Simulation summary

With r2SCAN+rVV10, we obtain for a graphite contact to monolayer PtTe2 a work of adhesion W_adh for rigid separation of 0.297 J/m2, an interfacial spacing of 3.63 angstrom, a work function Φ of the contact of 4.12 eV and a sheet-induced vacuum level shift of 0.341 eV.